With r2SCAN+rVV10, we obtain for the (110) surface of CuGaTeSe (Cc) (ending in Se over Ga, Se and Ga, from the bulk band edges) a surface ionisation energy of 5.14 eV.

With r2SCAN meta-GGA, we obtain for orthorhombic lead sesquioxide (Pb$_2$O$_3$) (Pmn2$_1$, No. 31) a convex hull distance ΔE$_{hull}$ of 93 meV atom⁻¹, a cohesive energy E$_c$ of 3.84 eV per atom, a crystal density of 10.49 g/cc and a spin-orbit-corrected formation energy per atom of -0.903 eV per atom. In experiments on Pb2O3 (P21/c), the density is 10.05 g/cm³ (298 K) and the formation enthalpy is -491.7 kJ/mol (298 K).

Calculations on trigonal ErSSi (P3m1, No. 156) with r2SCAN meta-GGA (remark: 4f levels left out) yield a calculated VBM–CBM gap of 0.00 eV.

Calculations on cubic AuFe$_4$Ta (F$\bar{4}$3m, No. 216) with r2SCAN meta-GGA yield a magnetisation μ$_{0M}$ of 1.30 T and a spin polarization at the Fermi level of -54 %.

Calculations on cubic CoYZn$_4$ (F$\bar{4}$3m, No. 216) with r2SCAN meta-GGA yield a wavelength of the dip in reflectivity of 600 nm and a reflectance at the dip of 58 %.

With r2SCAN+rVV10, we obtain for orthorhombic ScSe$_3$Y (Imm2, No. 44) a mean atomic volume of 26.5 Å3/atom.

Calculations on orthorhombic BiGaMg$_2$N$_4$ (Pmn2$_1$, No. 31) with HSE06 hybrid DFT yield a calculated VBM–CBM gap of 1.55 eV.

With r2SCAN with HSE06 band edges, we obtain for a vacancy on the sulfur sublattice ($\mathrm{V_{S}}$) in rhombohedral magnesium sulfide (MgS) (R3m, No. 160) (3a (0, 0, 0.31)) a ZPL for capture of a valence-band hole (initial charge state +1) of 2.42 eV, a lattice relaxation energy for hole capture by the +1 charge state of 1.37 eV, an average phonon energy for hole capture in charge state +1 of 27 meV, a lower bound on the Huang–Rhys factor S for hole capture in charge state +1 of 51.5, a classical energy barrier for hole capture by multiphonon emission at charge +1 of 0.20 eV and a photoluminescence peak energy for radiative recombination of a valence-band hole with the defect in charge state +1 of 1.05 eV.

Calculations on the B2 nickel monoaluminide (110) surface (Pm$\bar{3}$m, No. 221) with r2SCAN meta-GGA yield a hydrogen adsorption energy calculated with the r²SCAN functional of -0.44 eV.

Calculations on orthorhombic MoV$_5$ (Cmmm, No. 65) with r2SCAN meta-GGA yield a fractional change in magnetic moment per fractional change in volume of 18.7 and a bulk modulus (K) of 168 GPa.

With rev-vdW-DF2, we obtain for rhombohedral I$_2$SeSn$_2$ (R$\bar{3}$m, No. 166) a crystal density of 5.42 g/cc and an energy relative to competing phases of 13 meV atom⁻¹.

With r2SCAN meta-GGA, we obtain for the monoclinic Cu$_6$S$_8$Se$_4$Sn$_3$Zn$_3$ (010) surface (Cm, No. 8) (terminated by Cu$_2$S$_2$ (out of Cu$_6$S$_6$) over Zn$_3$Sn$_3$Se$_4$S$_2$, from the bulk band edges) a surface electron affinity of 5.15 eV.

With r2SCAN meta-GGA, we obtain for hexagonal AuCaGa (P$\bar{6}$m2, No. 187) (remark: metallic, and in good metals electrons carry most of the heat) a B/G of 1.98, a longitudinal sound velocity v$_L$ of 3.68 km/s, a transverse sound velocity of 2.02 km/s, a mean acoustic wave velocity of 2.25 km/s, a Debye temperature (Θ$_D$) of 240 K and a minimal lattice thermal conductivity (k$_{min}$) of 0.55 W/mK.

Calculations on the complex formed by a carbon-on-oxygen substitution and a germanium-on-zirconium substitution ($\mathrm{C_{O}}$–$\mathrm{Ge_{Zr}}$) in m-zirconia with HSE06 hybrid DFT yield a transition level (+4/+2) above E$_v$ of 2.50 eV, a transition level (+4/+2) below E$_c$ of 2.70 eV, a transition level (+2/-2) above E$_v$ of 3.32 eV and a transition level (+2/-2) below E$_c$ of 1.88 eV.

Calculations on the (-211) surface of Si24OSe47 (P1) with r2SCAN+rVV10 yield a surface energy of 0.13 J m⁻².

With r2SCAN meta-GGA, we obtain for Ca3Au7Ge4 (Imm2) (remark: metallic, and in good metals electrons carry most of the heat) a B/G of 3.81, a longitudinal sound velocity v$_L$ of 3.37 km/s, a transverse sound velocity of 1.49 km/s, a mean acoustic wave velocity of 1.68 km/s, a Debye temperature (Θ$_D$) of 184 K and a minimal lattice thermal conductivity (k$_{min}$) of 0.48 W/mK.

With r2SCAN meta-GGA, we obtain for orthorhombic AlB$_2$Ir$_5$Sc$_2$ (Cmmm, No. 65) an E$_{form}$ of -0.75 eV per atom.

With r2SCAN meta-GGA, we obtain for a randomly mixed alloy of NiAlSc (Sc fraction 0.767) (Pm$\bar{3}$m, No. 221) a mixing enthalpy of 20.3 meV atom⁻¹, an interaction parameter of mixing Ω$_{mix}$ of 0.227 eV per shared site, a crystal density of 5.63 g/cc and an excess volume over the linear Vegard interpolation between end members of 0.4 %.

Calculations on Sr2Ir2Ge (C2/c) with r2SCAN meta-GGA yield a modulus of the germanium nuclear quadrupole coupling e²Qq/h of 48.7 MHz and a max. NQR freq. (Ge) of 8.01 MHz.

With r2SCAN with HSE06 band edges, we obtain for Bi3Ni on amorphous HfO2 (remark: a learned potential made the glass; doubtful) a hole Schottky barrier of 3.43 eV.

Calculations on tetragonal FeH$_4$Na$_2$ (I4/mmm, No. 139) with rMS-RPBEl (remark: doubtful: the cell isn't fully relaxed) yield a net magnetization of 0.00 μB per atom.

With r2SCAN meta-GGA, we obtain for HfRh2Pt8 (C2/m) an electric field gradient V$_{zz}$ at Hf of -2.60 ×10²¹ V/m², a modulus of the hafnium nuclear quadrupole coupling e²Qq/h of 212 MHz, a max. NQR freq. (Hf) of 45.3 MHz and an electric field gradient V$_{zz}$ at Rh of 1.24 ×10²¹ V/m².

With HSE06 hybrid DFT, we obtain for a neutral vacancy on the oxygen sublattice ($\mathrm{V_{O}}$) (site 4 of 4) in monoclinic Ba$_3$O$_9$Sn$_2$Ta (P2/m, No. 10) (calculated in a cell of 30 atoms) a N(E) within ~0.4 eV of E$_F$ of 0.000 states/eV per atom.

With r2SCAN+rVV10, we obtain for triclinic C$_{17}$H$_{17}$N$_3$ (P$\bar{1}$, No. 2) a VB1–VB2 splitting of 0.28 eV.